Computed values

At the r²SCAN level, Tl<sub>2</sub>Se (dithallium selenide) (space group P-3m1) shows a unit cell volume of 99.63 Å³, a number of formula units Z of 1 and a volume per atom of 33.21 Å³.
According to PET-OMat-S (machine-learned potential), MgZnO<sub>2</sub> (space group P3m1) has a unit cell volume of 49.24 Å³ and a number of formula units Z of 1.